First-principles data

Compound & Symmetry & Functional & Maximum principal value of the vanadium Born effective charge tensor [e] \\
\hline
gadolinium vanadate (GdVO₄) & I4₁/amd, #141 & derived from Berry phases for the Born charges (r2SCAN+U) & 4.92 \\